Simulation summary

CaAu₆Al₃ (P1) by r²SCAN -> energy above hull 84 meV/atom, cohesive energy 3.80 eV/atom, states at Fermi level 0.34 per eV per atom, unenhanced Sommerfeld coefficient 8.0 mJ/(mol K²), density 11.25 g/cm³, formation energy with spin-orbit coupling -0.474 eV/atom
CoNi₂Cu (Pmmm) by r²SCAN -> energy above hull 55 meV/atom, cohesive energy 4.44 eV/atom, states at Fermi level 0.70 per eV per atom, unenhanced Sommerfeld coefficient 6.64 mJ/(mol K²), density 9.22 g/cm³
Sc₃Fe₇Al₂ (R3̄m) by r²SCAN -> energy above hull 25 meV/atom, cohesive energy 4.54 eV/atom, states at Fermi level 0.57 per eV per atom, unenhanced Sommerfeld coefficient 16.0 mJ/(mol K²), density 5.48 g/cm³
Sr₂Ag₃Zn₅ (Ibam) by r²SCAN -> energy above hull 42 meV/atom, cohesive energy 2.17 eV/atom, states at Fermi level 0.43 per eV per atom, unenhanced Sommerfeld coefficient 10.1 mJ/(mol K²), density 6.46 g/cm³
La₂MgPd₅ (I4mm) by r²SCAN -> energy above hull 106 meV/atom, cohesive energy 4.48 eV/atom, states at Fermi level 0.43 per eV per atom, unenhanced Sommerfeld coefficient 8.00 mJ/(mol K²), density 8.49 g/cm³
IrPd₈Pt₂ (C2/m) by r²SCAN -> energy above hull 58 meV/atom, cohesive energy 4.62 eV/atom, states at Fermi level 1.35 per eV per atom, unenhanced Sommerfeld coefficient 35.0 mJ/(mol K²), density 14.51 g/cm³, formation energy with spin-orbit coupling 0.026 eV/atom
Sr2HfTaO6 (Fm-3m) by r²SCAN -> energy above hull 75 meV/atom, cohesive energy 6.84 eV/atom, states at Fermi level 0.20 per eV per atom, unenhanced Sommerfeld coefficient 4.8 mJ/(mol K²), density 7.75 g/cm³, formation energy with spin-orbit coupling -3.347 eV/atom
MgAg₃Ga₃ (R3̄) by r²SCAN -> energy above hull 51 meV/atom, cohesive energy 2.72 eV/atom, states at Fermi level 0.22 per eV per atom, unenhanced Sommerfeld coefficient 3.64 mJ/(mol K²), density 6.94 g/cm³